Calculated properties

Within r2SCAN+rVV10, AgCuI2Br6 (P-1) is found to have a V/N of 28.9 Å3/atom.
orthorhombic PdCs2O2 (#71) was studied in HSE06, where its calculated E_gap equals 2.41 eV.
Within HSE06, Bi2SnTe4 (R-3m) (remark: without spin-orbit coupling) is found to have a calculated E_gap of 0.83 eV.
Ca5Sb2 (C2/c) was studied in r2SCAN+rVV10, where its G equals 15.9 GPa, its Young's modulus of elasticity equals 40.6 GPa, its transverse contraction ratio equals 0.28, its volumetric mass density equals 3.13 g/cm^3, its incompressibility K equals 28.3 GPa and its universal anisotropy index A^U equals 1.3.
Within r2SCAN, Cs2Rb3UO6 (C2/m) is found to have a U atomic magnetic moment μ(U) of 0.05 μB.
monoclinic TiGaAuS4 (#12) was studied in r2SCAN+rVV10, where its formation enthalpy equals -0.84 eV atom⁻¹.
Within HSE06, rhombohedral ScRbS2(11-20) surface (#166) (11.4-Å-thick slab) is found to have a calculated E_gap of 2.96 eV.
tetragonal GaCd2AgTe4 (#121) was studied in r2SCAN and r2SCAN+rVV10 (remark: signs depend on the cell's orientation), where its Pockels tensor component r41 (electronic part) equals 5.65 pm/V and its Pockels tensor component r63 (electronic part) equals 5.63 pm/V.
rhombohedral Ru3U2P (#166) was studied in r2SCAN, where its formation enthalpy equals -0.63 eV atom⁻¹.
In the lab, Cu3AsS4 (Pmn21) shows a density of 4.37 g/cm³ (enargite). orthorhombic Cu3AsS4 was studied in r2SCAN, where its volumetric mass density equals 4.52 g/cm^3, its energy relative to the most stable decomposition products equals 24 meV atom⁻¹ and its atomization energy per atom equals 3.58 eV atom⁻¹.
Within HSE06, orthorhombic PtPd5Fe6 (#71) is found to have a calculated E_gap of 0.00 eV.
Within r2SCAN with HSE06 band edges, V_Mg in orthorhombic MgSeO4 (#63) (equilibrated with the crystal's decomposition phases) is found to have a formation energy at the VBM for charge state -1 of 5.13 eV and a formation energy at the VBM for charge state -2 of 7.63 eV.
Within r2SCAN, tetragonal BeLi2GeSe4 (#82) is found to have a r2SCAN band gap without spin-orbit coupling of 2.30 eV.
Within r2SCAN with HSE06 band edges, O vacancy in BaTi4O9 (Pmmn) (site 4e at 0.25 0.6 0.94, in the growth that favours it most) (remark: further charges may be stable) is found to have a formation energy at the VBM for charge state +2 of -5.73 eV and a formation energy at the VBM for charge state +1 of -2.08 eV.
tetragonal Fe2Gd2O3Se2 (#139) was studied in MACE-MPA-0 (machine-learned potential), where its V/N equals 17.1 Å3/atom.
Within r2SCAN, cubic Rh3Co (#221) is found to have a Co atomic magnetic moment μ(Co) of 2.30 μB and a Rh atomic magnetic moment μ(Rh) of 0.54 μB.
A neutral In vacancy (site 4 of 6) in In2NP (P3m1) (36-atom cell, from the pure elements) was studied in r2SCAN, where its defect formation enthalpy ΔHf equals 4.44 eV.
monoclinic Cu4Tl2KRbTe4 (#12) was studied in SevenNet-l3i5 (machine-learned potential), where its V/N equals 29.6 Å3/atom.
orthorhombic OsCl4 (#65) was studied in r2SCAN+rVV10, where its magnetic moment equals 0.00 μB per atom.
Bi3O4Cl (C2/c) was studied in r2SCAN, where its b-axis hole effective mass equals 3.0 m₀, its effective mass of holes in the c direction equals 3.6 m₀ and its hole effective mass perpendicular to the bc plane equals 45 m₀.
Within BEEF-vdW, tetragonal Ga2MgGeN4 (#121) (uniaxial ε_[001] = -1.5%, ε⊥ = 0) is found to have a lowest ω_opt(Γ) (< 0 if imaginary) of 197.5 cm^-1.
triclinic C8H20Cl5Hg2N (#2) was studied in r2SCAN+rVV10, where its nitrogen electric field gradient (Vzz) equals -0.098 ×10²¹ V/m², its quadrupole asymmetry parameter for nitrogen equals 0.95, its modulus of the nitrogen nuclear quadrupole coupling e²Qq/h equals 0.048 MHz and its highest nuclear quadrupole resonance frequency of nitrogen equals 0.048 MHz.
SrPdAl (Pnma) was studied in r2SCAN, where its formation enthalpy equals -0.64 eV atom⁻¹.
tetragonal Au3CuCa2Ge4 (#115) was studied in r2SCAN, where its density of electronic states at εF equals 0.33 per eV per atom.